DFT results

According to r2SCAN+U+rVV10, ZnFeInO₄ in No. 10 has a cell volume (Z = 2) of 164.8 Å³ and a volume per atom of 11.77 Å³.
According to DFT (r2SCAN), Cu₂AuSi in No. 25 has a cell volume (4 atoms) of 54.40 Å³.
According to SCAN, 2H-WSe2 in P63/mmc has a cell volume of 127.7 Å³ and a number of atoms in the cell of 6.
According to DFT-PBEsol, Au3Cu2Ge in P4/mmm has a cell volume of 92.02 Å³ and a number of atoms in the cell of 6.
According to rev-vdW-DF2, FeNiCl₄ in No. 12 has a cell volume of 240.6 Å³ and a number of formula units Z of 2.
According to Stillinger-Weber (force field), HgZn₃SeTe₃ in No. 38 has a cell volume of 448.9 Å³ and a number of formula units Z of 2.
According to DFT-PBE, TiMoAl₂ in No. 47 has a cell volume (4 atoms) of 62.68 Å³ and a volume per atom of 15.67 Å³.
At the SevenNet-l3i5 (machine-learned potential) level, MgZn₂O₃ in No. 36 shows a cell volume of 296.6 Å³, a number of atoms in the cell of 24 and a volume per atom of 12.36 Å³.
According to PBE+D3(BJ), HfVPtSe₆ in No. 156 has a cell volume (Z = 1) of 192.4 Å³.
According to r2SCAN+rVV10, Pb2STe in Pmn21 has a cell volume of 246.9 Å³ and a number of formula units Z of 2.
At the PET-MAD-S 1.6 (machine-learned potential) level, Y₃NbO₇ in No. 65 shows a cell volume of 295.9 Å³ and a number of formula units Z of 2.
At the DFT (r2SCAN) level, LuCo₂P₂ in No. 139 shows a cell volume of 132.1 Å³, a number of formula units Z of 2 and a volume per atom of 13.21 Å³.
According to r2SCAN+U, tetragonal spinel copper(II) ferrite has a cell volume (Z = 4) of 296.2 Å³ and a volume per atom of 10.58 Å³.
According to r2SCAN+rVV10, Ta₂BP in No. 166 has a cell volume (hexagonal axes, Z = 3) of 168.3 Å³.
At the DFT (r2SCAN) level, LiMnAlH₆ in No. 14 shows a cell volume of 286.2 Å³, a number of atoms in the cell of 36 and a volume per atom of 7.950 Å³.
According to vdW-DF-C09, HfPtTe4 in P2/m has a cell volume (6 atoms) of 167.0 Å³.
At the PET-MAD-S 1.6 (machine-learned potential) level, BaAuGaGe₂ in No. 119 shows a cell volume (10 atoms) of 226.4 Å³.
According to DFT (r2SCAN), NbMo2C3 in P-62c has a cell volume of 128.8 Å³, a number of atoms in the cell of 12 and a volume per atom of 10.73 Å³.
At the DFT (LDA) level, Ba₃Y in No. 25 shows a cell volume of 176.4 Å³ and a number of atoms in the cell of 4.
According to DFT (r2SCAN), rock-salt scandium monosulphide has a cell volume (Z = 4) of 141.4 Å³.
According to rVV10, In₂O (indium(I) oxide) in No. 224 has a cell volume of 137.6 Å³ and a number of formula units Z of 2.
At the DFT (r2SCAN) level, D019 Ti3In in P63/mmc shows a cell volume of 144.0 Å³, a number of atoms in the cell of 8 and a volume per atom of 18.01 Å³.
At the DFT (r2SCAN) level, Ni₄As₃SeS₄ in No. 146 shows a cell volume (hexagonal axes, 36 atoms) of 563.0 Å³.
At the r2SCAN+rVV10 level, Li₂SeBr₆ in No. 148 shows a cell volume (hexagonal axes) of 694.4 Å³ and a number of atoms in the cell of 27.
At the PET-OMat-S (machine-learned potential) level, Ta₂MnRu in No. 225 shows a cell volume of 243.0 Å³, a number of atoms in the cell of 16 and a volume per atom of 15.19 Å³.
According to HSE12, Mn2PtNi9 in P-3m1 has a cell volume (Z = 1) of 147.7 Å³ and a volume per atom of 12.31 Å³.
At the hybrid DFT (HSE06) level, Cs₂MoCl₅ in No. 123 (remark: not the ground state) shows a cell volume (8 atoms) of 287.6 Å³.
According to r2SCAN+rVV10, Be(HCO₃)₂ (beryllium hydrogen carbonate) in No. 91 has a cell volume of 431.6 Å³ and a number of formula units Z of 4.
At the r2SCAN+rVV10 level, Rb₃Al₄SbBr₁₂ in No. 197 shows a cell volume (Z = 2) of 1333 Å³ and a volume per atom of 33.32 Å³.
According to MACE-MPA-0 (machine-learned potential), ordered AlAs₀.₅P₀.₅ in No. 156 has a cell volume (4 atoms) of 88.24 Å³.
At the DFT-PBE level, Mn₂PCl in No. 187 shows a cell volume (4 atoms) of 69.33 Å³.
At the DFT (r2SCAN) level, CsHgNbTe4 in I-4 shows a cell volume (14 atoms) of 559.4 Å³.